Computed values

## trigonal TaSiC2 (P3m1)
PET-MAD-S 1.6 (machine-learned potential) results
unit cell volume (4 atoms): 49.21 Å³
volume per atom: 12.30 Å³

## θ-Al2Cu (I4/mcm)
TM results
unit cell volume: 171.0 Å³
number of formula units Z: 4

## tetragonal Eu2ZnAl7 (P4mm)
r2SCAN meta-GGA results
unit cell volume (Z = 1): 204.2 Å³

## tetragonal CsAuF2 (I4/mcm)
r2SCAN meta-GGA results
unit cell volume: 371.8 Å³
number of formula units Z: 4

## CdPb7Te8 (R3m)
r2SCAN meta-GGA results
unit cell volume (hexagonal axes): 2141 Å³
number of formula units Z: 3

## monoclinic Cs4Pd2TeSe3 (Pm)
DFT (PBEsol) results
unit cell volume: 327.1 Å³
number of formula units Z: 1
volume per atom: 32.71 Å³

## tetragonal Sr2TiMnO6 (P4/mmm)
DFT (PBE) results
remark: not the ground state
unit cell volume: 117.8 Å³
number of atoms in the cell: 10
volume per atom: 11.78 Å³

## orthorhombic LiBeSbO4 (Imma)
r2SCAN meta-GGA results
unit cell volume: 260.7 Å³
number of formula units Z: 4
volume per atom: 9.310 Å³

## trigonal TiNb2RuN4 (P-3m1)
DFT (PBEsol) results
unit cell volume (Z = 1): 81.12 Å³

## FeBe12 (I4/mmm)
r2SCAN meta-GGA results
unit cell volume: 211.4 Å³
number of atoms in the cell: 26
volume per atom: 8.130 Å³

## rhombohedral NaClF6 (R-3)
HSE06 hybrid DFT results
unit cell volume (hexagonal axes, Z = 3): 320.0 Å³
volume per atom: 13.33 Å³

## tetragonal TiNiSi2 (P4/mmm)
PET-MAD-S 1.6 (machine-learned potential) results
unit cell volume (Z = 1): 49.90 Å³

## Na2SrTa2Nb2O8 (Amm2)
HSE06 hybrid DFT results
unit cell volume (30 atoms): 360.0 Å³

## orthorhombic MgCdGe2O4 (Pmm2)
HSE06 hybrid DFT results
unit cell volume: 119.4 Å³
number of atoms in the cell: 8

## rhombohedral YScIn2O6 (R3)
SevenNet-0 (machine-learned potential) results
unit cell volume (hexagonal axes): 402.3 Å³
number of atoms in the cell: 30
volume per atom: 13.41 Å³

## orthorhombic ZrGeTe4 (Cmc21)
r2SCAN+D4 results
unit cell volume (24 atoms): 728.6 Å³